First-principles data

Crystal, Symmetry, Theory, Result
Ga2VTi2, P4/mbm, r2SCAN meta-GGA, mean Bader charge (Ti) 1.21 e; mean Bader charge (V) 0.41 e; mean Bader charge (Ga) -1.42 e
cupric selenite, C2/m, r2SCAN+U+rVV10, mean Bader charge (Cu) 1.27 e; mean Bader charge (Se) 2.08 e; mean Bader charge (O) -1.12 e
potassium tetrabromoaluminate, Pnna, r2SCAN+rVV10, mean Bader charge (K) 0.86 e; mean Bader charge (Al) 2.36 e; mean Bader charge (Br) -0.81 e
Pu2I5, C2/c, r2SCAN+U, mean Bader charge (Pu) 1.67 e; mean Bader charge (I) -0.67 e
Co2CaB2N, I4/mmm, r2SCAN meta-GGA, mean Bader charge (Ca) 1.43 e; mean Bader charge (Co) -0.04 e; mean Bader charge (B) 0.44 e; mean Bader charge (N) -2.24 e
FeSbO2F2, C2/c, r2SCAN+U, mean Bader charge (Fe) 2.08 e; mean Bader charge (Sb) 2.02 e; mean Bader charge (O) -1.28 e; mean Bader charge (F) -0.78 e
Ti5AgSb3, P63/mcm, r2SCAN meta-GGA, mean Bader charge (Ti) 1.08 e; mean Bader charge (Ag) -0.84 e; mean Bader charge (Sb) -1.52 e
ZnPdSc, Cmcm, r2SCAN meta-GGA, mean Bader charge (Sc) 1.59 e; mean Bader charge (Pd) -1.47 e; mean Bader charge (Zn) -0.13 e